First-principles data

[DFT (PBEsol)] Mo₃Sb₇ (molybdenum antimonide) (No. 229): unit cell volume (40 atoms) = 867.6 Å³